Computed values

According to r²SCAN, Zr3AgN [Cmcm] has a states at the Fermi level of 0.66 per eV per atom.
According to r²SCAN, Au2GaAl6 [Immm] has a states at the Fermi level of 0.18 per eV per atom.